DFT results

BaO (P42/mmc) by r²SCAN -> cell volume 102.0 Å³, number of formula units Z 2, volume per atom 25.51 Å³
NbMoAs$_{3}$ (No. 12) by GGA-PBEsol -> unit cell volume (20 atoms) 355.1 Å³
Al$_{2}$YLaO$_{6}$ (No. 155) by LAK -> volume of the unit cell (hexagonal axes, Z = 3) 322.6 Å³
Ag$_{4}$Mg$_{2}$Ba (No. 139) by r²SCAN -> volume of the conventional unit cell (14 atoms) 313.9 Å³
Al$_{3}$PAs$_{2}$ (No. 156) by B1WC -> cell volume (Z = 2) 261.1 Å³
SnSi3 (P3m1) by MACE-MPA-0 (machine-learned potential) -> cell volume 95.82 Å³, number of atoms in the cell 4
C$_{14}$H$_{13}$BrF$_{4}$N$_{2}$O (No. 2) by r2SCAN+rVV10 -> cell volume V 697.2 Å³, number of atoms in the cell 70
rhenium ditelluride (No. 205) by PET-OMAD-S (machine-learned potential) -> conventional cell volume 273.0 Å³, number of formula units Z 4
PbPd$_{2}$Dy (No. 225) by GGA-PBEsol -> cell volume (Z = 4) 312.2 Å³
PdLaSb (No. 186) by r2SCAN+rVV10 -> unit cell volume (Z = 2) 150.7 Å³
BiNb3O10 (P-1) by r²SCAN -> unit cell volume 346.9 Å³, number of atoms in the cell 28, volume per atom 12.39 Å³
BP (P63/mmc) by rev-vdW-DF2 -> unit cell volume 63.71 Å³, number of atoms in the cell 4, volume per atom 15.93 Å³
PbRaTeO$_{6}$ (No. 149) by r²SCAN -> cell volume 155.8 Å³, number of formula units Z 1
PtIrSr$_{2}$ (No. 160) by GGA-PBEsol -> unit cell volume (hexagonal axes) 393.6 Å³, number of formula units Z 3
HfSi$_{4}$C$_{5}$ (No. 156) by PET-MAD-S 1.6 (machine-learned potential) -> unit cell volume (10 atoms) 114.4 Å³
CuZnLi$_{2}$Fr$_{2}$Po$_{4}$ (No. 21) by GGA-PBEsol -> volume of the unit cell 642.1 Å³, number of formula units Z 2
Ga$_{2}$InYO$_{6}$ (No. 164) by GGA-PBE -> volume of the unit cell (10 atoms) 123.7 Å³
ZnBa (No. 166) by GGA-PBEsol -> cell volume (hexagonal axes) 191.1 Å³, number of atoms in the cell 6, volume per atom 31.86 Å³
Ga$_{2}$In$_{5}$P$_{3}$As$_{4}$ (No. 160) by GGA-PBEsol -> conventional cell volume (hexagonal axes) 1067 Å³, number of atoms in the cell 42, volume per atom 25.41 Å³
BaB$_{4}$S$_{7}$ (No. 31) by r2SCAN+rVV10 -> volume of the conventional unit cell 396.0 Å³, number of formula units Z 2, volume per atom 16.50 Å³
Si$_{2}$Sb$_{2}$Te (No. 14) by r2SCAN+rVV10 -> unit cell volume (Z = 4) 587.2 Å³
Al$_{2}$PtCo$_{3}$ (No. 8) by PET-OMat-S (machine-learned potential) -> unit cell volume (12 atoms) 150.6 Å³, volume per atom 12.55 Å³
AuPtLa$_{2}$ (No. 123) by GGA-PBEsol -> cell volume 98.05 Å³, number of formula units Z 1
Pd3Rh (Pm-3m) by GGA-PBE -> unit-cell volume (Z = 1) 60.05 Å³
laurite (ruthenium disulfide) by PET-OMat-S (machine-learned potential) -> unit cell volume (Z = 4) 180.4 Å³, volume per atom 15.03 Å³
Ga$_{4}$P$_{2}$AsSb (No. 156) by mBEEF -> unit cell volume 184.3 Å³, number of formula units Z 1
NaGaSn (P63/mmc) by SevenNet-l3i5 (machine-learned potential) (remark: doubtful: it relaxed to a cell whose proportions differ from the given one's by over 8%) -> cell volume V 167.4 Å³, number of formula units Z 2
ScCoAl (Amm2) by GGA-PBE -> cell volume V (24 atoms) 372.0 Å³
ScBe$_{5}$ (No. 191) by PET-MAD-S 1.6 (machine-learned potential) -> cell volume (6 atoms) 62.37 Å³
scandium monogermanide (No. 62) by r²SCAN -> cell volume V (8 atoms) 152.3 Å³, volume per atom 19.04 Å³
Rb2CaCl2I2 (I4/mmm) by HSE -> unit cell volume (Z = 2) 549.9 Å³, volume per atom 39.28 Å³
Pd$_{3}$Fe$_{5}$ (No. 2) by r²SCAN -> conventional cell volume (Z = 2) 213.0 Å³